MnCdS2 (P3m1), temperature: 300
functional: r2SCAN
four-phonon scattering rate of heat-carrying phonons normalized to their total rate at 300 K (Boltzmann equation, r2SCAN functional): 25.6 %
MFP below which phonons contribute 50% of κ_lat at 300 K (r²SCAN, BTE): 99.4 nm

AlBa2LiGe2 (Ibam)
functional: r2SCAN
ε2^inter(3 eV): 14
ε2^inter(5 eV): 6.1

CaGeO3 (P-1), Va_O, 2i site at (0.36, 0.88, 0.62)
functional: DD-RSH-CAM
remark: further charges may be stable
trap level Et − Ev (2+/0): 3.81 eV
trap depth Ec − Et (2+/0): 3.46 eV

Al3FeHo2 (R-3m)
functional: r2SCAN+rVV10
remark: 4f moments left out
total magnetic moment per atom: 0.43 μB per atom

CuCsO (Cmcm), n-type carriers
functional: HSE06 + spin-orbit coupling
Seebeck coefficient S at T = 600 K and doping concentration 1e+18 cm⁻³: -645 μV/K
Seebeck coefficient S at T = 600 K and doping concentration 1e+19 cm⁻³: -447 μV/K
Seebeck coefficient S at T = 600 K and doping concentration 1e+20 cm⁻³: -253 μV/K
Seebeck coefficient S at T = 600 K and doping concentration 1e+21 cm⁻³: -84 μV/K

Ag3SbSe2S2 (C2), F on Se's site
functional: r2SCAN+rVV10 with HSE06 band edges
trap level Et − Ev (1+/1-): 0.74 eV
trap depth Ec − Et (1+/1-): 0.34 eV

NiCoSc2 (P4/mmm)
functional: r2SCAN
Drude plasma frequency: 5.30 eV
Fermi velocity vF (rms): 6.23 ×10⁵ m/s
interconnect figure of merit ρλ: 11.2 ×10⁻¹⁶ Ω m²
lowest Drude plasma frequency: 4.91 eV
largest principal value of ωp: 5.48 eV
resistivity scaling figure of merit ρλ for the best axis: 10.2 ×10⁻¹⁶ Ω m²

ThCo2Ge2 (I4/mmm)
functional: r2SCAN
ε2^inter(3 eV): 12
ε2^inter(5 eV): 12